Calculated properties

MACE-MPA-0 (machine-learned potential) run on C40 niobium disilicide finished: unit-cell volume = 132.1 Å³, number of atoms in the cell = 9